Computed values

Q: What does r2SCAN+rVV10 give for Mg2Se4W (Cm)?
A: The unit-cell volume (Z = 20) is 3035 Å³.